DFT results

According to r2SCAN, ordered Cs2Te1.5S1.5 (P1) has a pressure coefficient of the mean refractive index of 131.64 10⁻³ per GPa, a largest stress-optical coefficient of 168.11 per TPa, a maximum acousto-optic figure of merit M2 for longitudinal waves of 1250.46 10⁻¹⁵ s³/kg and a largest Brillouin scattering figure of merit n⁷p²/ρv of 6608.9 10⁻⁹ m² s/kg.